Computed values

r2SCAN+rVV10 with HSE06 band edges gives a TaO<sub>2</sub>(100) contact on SiO<sub>2</sub>(101) [P4<sub>1</sub>2<sub>1</sub>2] (remark: this method failed a lab check: a barrier's change between two metals on one substrate) an n-type Schottky barrier height of 2.30 eV and a p-type Schottky barrier height of 5.25 eV.